DFT results

1. DyHO [R-3m]: DD-r2SCANH (remark: 4f levels left out) difference between the lowest direct and fundamental band gaps (E_dir − E_g) in DD-r2SCANH 0.91 eV
2. HgGaF5 [C2/c]: DD-r2SCANH with spin-orbit coupling difference between the lowest direct and fundamental band gaps (E_dir − E_g) in DD-r2SCANH 0.02 eV
3. CsYZnTe3 [Cmcm]: DD-r2SCANH with spin-orbit coupling difference between the lowest direct and fundamental band gaps (E_dir − E_g) in DD-r2SCANH 0.03 eV
4. YBiAsCl3 [P-3]: DD-r2SCANH with spin-orbit coupling difference between the lowest direct and fundamental band gaps (E_dir − E_g) in DD-r2SCANH 0.22 eV
5. CaGa6Te10 [C2]: DD-r2SCANH with spin-orbit coupling difference between the lowest direct and fundamental band gaps (E_dir − E_g) in DD-r2SCANH 0.25 eV